Calculated properties

tetragonal CsNa2Se4Ta (I-42m), at the lattice parameters of CsNa2VSe4
functional: PBEsol
mean nearest-neighbour (NN) spacing: 2.656 Å
avg. NN distance at the Ta site (4 neighbors): 2.394 Å

tetragonal Al2Au2Sr (I4/mmm)
functional: r²SCAN
real part of the relative permittivity at 633 nm: -14
imaginary part of the dielectric constant at a wavelength of 633 nm: 10

orthorhombic GaLiO4Si (Pna2_1)
functional: r²SCAN
Eg (r2SCAN, no SOC): 5.01 eV

hexagonal B2LuRe3 (P6/mmm)
functional: r²SCAN
volume: 13.6 Å3/atom

rhombohedral Ag2Ca2LaSn2 (R-3m)
functional: r²SCAN
bulk modulus B0: 45 GPa

C4H10ClNO3 (P21)
functional: r2SCAN+rVV10
minimum hydrogen–oxygen bond distance d_min: 0.98 Å
minimum hydrogen–nitrogen bond distance d_min: 1.03 Å
minimum carbon–hydrogen bond distance d_min: 1.09 Å
minimum carbon–oxygen bond distance d_min: 1.21 Å
minimum hydrogen–chlorine bond distance d_min: 2.08 Å

orthorhombic Au2CaEuGe2 (Imm2)
functional: r²SCAN
(ρλ)_max (worst transport axis): 40.6 ×10⁻¹⁶ Ω m²
spin polarization P of the electric current: 11 %

monoclinic F2H4MnN2 (C2/m)
functional: r2SCAN+rVV10
net magnetic moment μ: 0.00 μB/atom

La2AgAlS5 (Cmc21)
functional: r²SCAN
remark: signs depend on the cell's orientation
electrooptic constant r23: 1.26 pm/V
electrooptic constant r42: 1.17 pm/V
electrooptic constant r33: 0.75 pm/V
electrooptic constant r13: 0.48 pm/V
electrooptic constant r51: 0.10 pm/V

P63/mmc BaAgP(10-10) on Pnma SrCaSi(101)
functional: r2SCAN+rVV10
interfacial work of separation: 1.11 J/m^2
minimum atom–atom distance between film and substrate: 2.33 Å
potential step due to the interface dipole: 0.727 eV

monoclinic BaMgZn (C2/m)
functional: r²SCAN
DOS at EF: 0.84 per eV per atom

triclinic Ni2O16P4Sr2Zn (P1)
functional: r2SCAN+U
dE_g/dP: 23.6 meV/GPa
calculated volumetric deformation potential of the energy gap: -1.70 eV
calculated aV (lowest direct gap): -2.34 eV
fractional change in magnetic moment per fractional change in volume: 0.60
K: 72.0 GPa

tetragonal AsGaIn4P4 (I-4m2), at 0.5 GPa
functional: r²SCAN
wavenumber of the lowest-lying optical phonon at the Brillouin zone centre (negative if imaginary): 48.89 cm-1

MnTi3Te6 (R-3)
functional: r²SCAN
volume: 26.3 Å3/atom

hexagonal Rh2SiY (P6_3/mmc)
functional: r²SCAN
mean Bader atomic volume of yttrium: 14.7 Å^3
mean Bader atomic volume of rhodium: 19.5 Å^3
mean Bader atomic volume of silicon: 12.4 Å^3

orthorhombic F3K3NbO3Tl (Aem2)
functional: r2SCAN+rVV10
formation energy: -2.69 eV per atom